Computed values

tetragonal Ba₆AuScHf₂Ge₂O₁₈ (I4/mmm) was studied in r²SCAN, where its cell volume V equals 799.2 Å³ and its number of formula units Z equals 2.

Within GGA-PBEsol, tetragonal Sb₂GaP₂As (I4̄m2) is found to have a cell volume of 306.3 Å³ and a number of formula units Z of 2.

Within PET-OMat-S+D3(BJ) (machine-learned potential), monoclinic InSb₃SeTe₅ (Pm) is found to have a unit cell volume of 302.4 Å³ and a number of atoms in the cell of 10.

Within optB88-vdW, monoclinic Rb₂TeBr₄I₂ (C2/m) is found to have a cell volume of 693.0 Å³, a number of atoms in the cell of 18 and a volume per atom of 38.50 Å³.

Within r²SCAN, cubic Ba₂GaNbO₆ (Fm3̄m) is found to have a cell volume V (40 atoms) of 524.4 Å³.

Within r²SCAN, orthorhombic LaAgO₃ (Pbcm) is found to have a cell volume (20 atoms) of 299.8 Å³.

Y3NiSi3 (Imm2) was studied in r²SCAN, where its volume of the conventional unit cell equals 284.9 Å³ and its number of atoms in the cell equals 14.

In4P2NSb (Pmm2) was studied in PET-OMAD-S (machine-learned potential), where its unit cell volume (8 atoms) equals 193.7 Å³.

tetragonal Sr₂ZrRuO₆ (I4/m) was studied in GGA-PBEsol, where its cell volume equals 255.8 Å³ and its number of formula units Z equals 2.

orthorhombic Ni₂SiP (Pmmn) was studied in r²SCAN, where its volume of the unit cell equals 98.96 Å³ and its number of atoms in the cell equals 8.

Within r2SCAN+rVV10, KCr5Te8 (C2/m) is found to have a cell volume (Z = 2) of 753.5 Å³.

orthorhombic SbF₃ (Ama2) was studied in optB86b-vdW, where its cell volume (Z = 4) equals 255.8 Å³ and its volume per atom equals 15.99 Å³.

monoclinic Mg₂Al₂O₅ (Cm) was studied in r²SCAN, where its unit-cell volume (144 atoms) equals 1346 Å³.

Mg3Zn3S4Se2 (P3m1) was studied in HSE, where its conventional cell volume equals 268.7 Å³, its number of atoms in the cell equals 12 and its volume per atom equals 22.39 Å³.

Within LDA, cubic In (Pm3̄m) is found to have a cell volume V of 26.47 Å³ and a number of atoms in the cell of 1.

monoclinic Li₂OsO₄ (C2/m) was studied in r²SCAN, where its volume of the unit cell (14 atoms) equals 154.4 Å³.

Within PET-MAD-S 1.6 (machine-learned potential), fcc Cu is found to have a unit cell volume (4 atoms) of 45.85 Å³.

tetragonal Cs₂TaBr₄I₂ (I4/mmm) was studied in r²SCAN, where its volume of the unit cell equals 695.8 Å³, its number of formula units Z equals 2 and its volume per atom equals 38.65 Å³.

orthorhombic Sc₅ZrAu₆ (Immm) was studied in r²SCAN, where its cell volume V (24 atoms) equals 465.8 Å³ and its volume per atom equals 19.41 Å³.

trigonal MgCdHgSe₃ (P3m1) was studied in MACE-MPA-0 (machine-learned potential), where its unit cell volume (Z = 1) equals 176.9 Å³.

Within PBEsol+SOC, SrPdH6 (R-3m) is found to have a unit cell volume (hexagonal axes, Z = 3) of 236.8 Å³.

monoclinic BaSr₃Mg₂As₄ (Cm) was studied in r²SCAN, where its cell volume equals 598.0 Å³, its number of formula units Z equals 2 and its volume per atom equals 29.90 Å³.

orthorhombic YRu₂SiC (Cmcm) was studied in r²SCAN, where its volume of the conventional unit cell equals 299.0 Å³ and its number of atoms in the cell equals 20.

Within r2SCAN+rVV10, triclinic Rb₇GaP₈O₂₄ (P1) is found to have a unit cell volume of 637.6 Å³ and a number of atoms in the cell of 40.

GaMoF4 (I41md) was studied in r2SCAN+U, where its volume of the conventional unit cell equals 388.3 Å³, its number of atoms in the cell equals 24 and its volume per atom equals 16.18 Å³.

monoclinic Mn₃Fe₉Co₂Ni (Cm) was studied in GGA-PBEsol (remark: doubtful), where its volume of the conventional unit cell (30 atoms) equals 304.3 Å³.

Within vdW-DF3-opt2, PbHfN2 (P-3m1) is found to have a cell volume (8 atoms) of 128.0 Å³.

Within rev-vdW-DF2, monoclinic SnGeS₃ (P2₁/m) is found to have a unit cell volume of 239.8 Å³, a number of formula units Z of 2 and a volume per atom of 23.98 Å³.

Within r²SCAN, hexagonal Ti₂Ga (P6₃/mmc) is found to have a cell volume V (Z = 2) of 95.77 Å³.

Within AM05, Hf4MnPd3 (P4/mmm) is found to have a volume of the unit cell of 135.1 Å³ and a number of atoms in the cell of 8.

monoclinic K₂PbF₄ (P2₁/c) was studied in r²SCAN, where its cell volume (28 atoms) equals 548.2 Å³.

cubic Zn₄SeO₇ (F4̄3m) was studied in PET-MAD-S 1.6 (machine-learned potential), where its conventional cell volume equals 589.8 Å³ and its number of formula units Z equals 4.